Re$_{7}$Fe in Fm$\bar{3}$m, cubic by HSE06 → magnetization M 0.25 μ_B/atom
BaMgS$_{2}$ in Pmmn, orthorhombic by r2SCAN+rVV10 → bulk modulus B$_{0}$ 55 GPa
mullite-type YMn₂O₅ by PBEsol+DMFT at 600 K, paramagnetic → largest equal-time local moment ⟨m_z²⟩^(1/2) from dynamical mean-field theory (DMFT) 3.96 μB, largest long-time local moment (z component, paramagnetic DMFT) 3.87 μB, paramagnetic DFT+DMFT gap 2.0 eV [measured: optical gap = 1.21 eV]
LiAlO2 in I41/amd by r²SCAN → electron Fröhlich parameter α$_{e}$ 2.18, electron polaron binding energy 210 meV, conduction-band polaron mass 0.71 m0, Fröhlich coupling constant α for holes 4.36, stabilisation energy of the hole polaron 427 meV, polaron mass for holes 7.7 m0
Ga$_{2}$TiO$_{5}$ in P2$_{1}$, monoclinic by r²SCAN → single-crystal elastic constant C11 311 GPa, single-crystal elastic constant C12 113 GPa, single-crystal elastic constant C13 180 GPa, single-crystal elastic constant C22 292 GPa, single-crystal elastic constant C23 156 GPa, single-crystal elastic constant C33 306 GPa
RbYS$_{2}$ in R$\bar{3}$m, rhombohedral, $\mathrm{Rb_{i}}$ defect, under the most favorable growth conditions for the defect by r2SCAN+rVV10 with HSE06 band edges → midgap formation energy 1.56 eV
YTa$_{3}$C$_{4}$ in Cmmm, orthorhombic by r²SCAN → volume 12.0 Å³ per atom
1T-vanadium disulfide by r2SCAN+SOC → anisotropy constant K -0.31 MJ/m³, magnetic anisotropy energy (MAE) -0.10 meV per magnetic atom, spin magnetization μ₀M 0.22 T
NiTiF$_{6}$ in R$\bar{3}$, rhombohedral, temp. 600 K by r2SCAN+U → cubic force at classical thermal amplitudes (% of harmonic) 27, four-phonon percentage of the total scattering rate of heat-carrying phonons 22, off-diagonal contribution to lattice thermal conductivity in percent 18
YBiO$_{4}$ in P2$_{1}$/c, monoclinic, n-type conduction by HSE06+SOC → 300 K Seebeck coefficient when doped to 1e+18 carriers per cubic centimeter -391 μV/K, 300 K Seebeck coefficient when doped to 1e+19 carriers per cubic centimeter -201 μV/K, 300 K Seebeck coefficient when doped to 1e+20 carriers per cubic centimeter -65 μV/K
copper germanide in Pm$\bar{3}$m, cubic by PBEsol → enthalpy of formation -0.02 eV/atom
TlAg2PtBr8 in P-1 by r2SCAN+rVV10 → electric field gradient V$_{zz}$ at Tl 17.3 ×10²¹ V/m², thallium electric field gradient (EFG) asymmetry parameter 0.79, electric field gradient V$_{zz}$ at Ag -6.40 ×10²¹ V/m², silver electric field gradient (EFG) asymmetry parameter 0.39
V$_{7}$Au in I4/mmm, tetragonal by r²SCAN → interband contribution to ε$_{2}$ at 0.5 eV 109, interband contribution to ε$_{2}$ at 0.75 eV 102, interband contribution to ε$_{2}$ at 1 eV 72, interband contribution to ε$_{2}$ at 1.25 eV 49, interband contribution to ε$_{2}$ at 1.5 eV 34, interband contribution to ε$_{2}$ at 2 eV 24
SrYCuTeS2 in Cmcm, holes by HSE06+SOC → 900 K Seebeck coefficient when doped to 1e+18 carriers per cubic centimeter 620 μV/K, 900 K Seebeck coefficient when doped to 1e+19 carriers per cubic centimeter 422 μV/K, 900 K Seebeck coefficient when doped to 1e+20 carriers per cubic centimeter 226 μV/K, 900 K Seebeck coefficient when doped to 1e+21 carriers per cubic centimeter 61 μV/K
ZnAu$_{2}$F$_{8}$ in P2$_{1}$/c, monoclinic, $\mathrm{Cl_{F}}$ defect, 4e site (0.44, 0.7, 0.28) by r2SCAN with HSE06 band edges → unpaired electron number in the q = +1 state 1, unpaired electron number in the q = 0 state 0.00
Sc$_{2}$NiAg in P4/mmm, tetragonal by r²SCAN → T$_{c}$ (μ* = 0.10) 1.4 K, T$_{c}$ (μ* = 0.16) 0.41 K
CdSb-type ZnAs(010) grown on cubic Si(100), coincidence cell 2 by r2SCAN+rVV10 → separation work 1.42 J m-2, shortest nearest-neighbor distance across the interface 2.28 Å, interface dipole Δ -0.443 eV
Pt$_{6}$InAs in P4/mmm, tetragonal by r²SCAN → resistivity × MFP, worst axis 20.2 ×10⁻¹⁶ Ω m²
Sc$_{4}$GeTe$_{4}$ in C2/m, monoclinic by r²SCAN → enthalpy of formation -1.33 eV/atom
Rh$_{2}$RuTe$_{6}$ in Pnma, orthorhombic by r2SCAN+rVV10 → volume 23.6 Å³ per atom
Sr$_{2}$Ni$_{4}$ZnAs$_{3}$ in P$\bar{4}$m2, tetragonal by r²SCAN → mean Bader effective charge Q$_{B}$ of Sr 1.36 e, mean Bader effective charge Q$_{B}$ of Ni -0.16 e, mean Bader effective charge Q$_{B}$ of Zn 0.13 e, mean Bader effective charge Q$_{B}$ of As -0.73 e
CaNi$_{5}$N$_{4}$ in Pmm2, orthorhombic by r²SCAN → maximum atomic magnetic moment μ$_{max}$ 0.85 μB, volume magnetization μ$_{0M}$ 0.10 T, absolute spin polarisation at the Fermi level 29 %, lowest energy among non-FM spin configurations, referenced to FM -10 meV per magnetic atom
MgPd4Pt35 in I4/m, (110) surface by r²SCAN → surface formation energy 2.09 J m-2
C$_{6}$H$_{6}$BClO$_{2}$ in P2$_{1}$/c, monoclinic by r2SCAN+rVV10 → VB1–VB2 splitting 0.00 eV
epsilon-ditungsten carbide, isolated As solute atom by r²SCAN (remark: it replaces W) → solution energy referenced to the solute chemical potential at saturation 3.59 eV, solute-induced volume change 4.1 Å³ per solute atom
BaLaCr2O8 in C2 by r2SCAN+U → resistivity × MFP, worst axis 655 ×10⁻¹⁶ Ω m², spin polarization of the current 100 %
Cd$_{2}$CoPtN in P4/mmm, tetragonal by HSEsol → single-crystal elastic constant C33 495.6 GPa, single-crystal elastic constant C44 45.96 GPa, polycrystalline Poisson's ratio ν (Hill average) 0.389, longitudinal wave velocity of the polycrystalline aggregate 4.171 km/s, speed of sound (shear waves, polycrystal) 1.778 km/s, elastic-constant Debye temperature T$_{D}$ 244.6 K
CaSn$_{2}$Se$_{3}$ in Immm, orthorhombic by r2SCAN+rVV10 (remark: without LO-TO splitting) → top zone-centre optical mode 192 cm^-1
V2W2CN3 in Pmm2 by PET-OMAD-S (machine-learned potential) → lowest zone-center optical phonon frequency (negative if imaginary) 105.2 cm^-1
rock-salt LuN(100) on cubic MnSe(100) by r2SCAN+rVV10 with HSE06 band edges → valence band offset (LuN relative to MnSe) -0.22 eV, conduction band offset (LuN relative to MnSe) -1.35 eV
zirconium pentatelluride in Cmcm, orthorhombic by r²SCAN → crystal density 5.64 g/cm³, energy relative to the most stable decomposition products -36 meV per atom, energy of cohesion 3.42 eV/atom, electronic DOS g(E$_{F}$) 0.02 per eV per atom [measured: density = 6.102 g/cm³ (X-ray lattice constants)]
Rb4BaU3O12 in Im-3m by r2SCAN shifted to the HSE06 gap+SOC → threshold energy for direct absorption of 10 per micrometer 4.07 eV, absorption coefficient at 589 nm from direct transitions 0.00 per μm, maximum theoretical PV efficiency for a 0.5-micrometer-thick absorber (direct absorption only) 1.2 %